DFT results

intermetallic WRe₂Rh₃ in #51; r2SCAN; mean formation energy of a set of vacancies 3.04 eV
intermetallic LaCuZn in #189; r2SCAN; mean formation energy of a set of vacancies 0.49 eV